PBE predicts that pyrochlore Lu2Ge2O7 (space group Fd-3m) has a unit cell volume (Z = 8) of 966.2 Å³.
PBE predicts that westerveldite (FeAs) has a unit cell volume (Z = 4) of 108.2 Å³ and a volume per atom of 13.53 Å³.
r2SCAN gives VFeCo₄Ga₂ (space group R-3m, #166) a unit cell volume (hexagonal axes, 24 atoms) of 279.8 Å³.
PBEsol gives ordered Al₀.₂₅In₀.₇₅As (space group P-43m, #215) a unit cell volume (8 atoms) of 213.1 Å³ and a volume per atom of 26.63 Å³.
PBE predicts that dolomite-type SrSn(BO₃)₂ (space group R-3, #148) has a unit cell volume (hexagonal axes) of 369.3 Å³ and a number of atoms in the cell of 30.
r2SCAN predicts that Rh₂Al₉ (space group P2₁/c, #14) has a unit cell volume of 350.9 Å³ and a number of atoms in the cell of 22.
HISS gives SrCuGe3 (space group I4mm) a unit cell volume (Z = 2) of 199.3 Å³.
HSEsol predicts that Ni₅Pt₃Si₄ (space group I-42m, #121) has a unit cell volume (24 atoms) of 313.1 Å³.
r2SCAN predicts that Mg₃Hg₂SSe₄ (space group R3m, #160) has a unit cell volume (hexagonal axes) of 804.9 Å³ and a number of formula units Z of 3.
PBE gives B2 HfCo (space group Pm-3m, #221) a unit cell volume (2 atoms) of 31.82 Å³.
PBE predicts that MgZnGe₂O₆ (space group R3, #146) has a unit cell volume (hexagonal axes) of 306.5 Å³ and a number of formula units Z of 3.
r2SCAN predicts that CoAl₂ (space group P-3m1, #164) has a unit cell volume (Z = 2) of 75.00 Å³.
r2SCAN+rVV10 predicts that RhZr₂Te₄ (space group C2/m, #12) has a unit cell volume (Z = 2) of 351.0 Å³.
PBEsol predicts that YNbO₄ (space group P2/c, #13) has a unit cell volume of 144.3 Å³ and a number of formula units Z of 2.
r2SCAN gives Y₄Si₂N (space group I4/mmm, #139) a unit cell volume (Z = 2) of 316.8 Å³.
HSE06+D3 predicts that Bi₄Sb₂S₃ (space group P-3m1, #164) has a unit cell volume (9 atoms) of 256.5 Å³.